Computed values

the Bethe-Salpeter equation for an X-ray absorption spectrum (on r2SCAN's bands) gives triclinic (N2O4)(Br2) [P-1] a σ_abs at the first N K-edge XAS peak (BSE) of 6.857 Mb.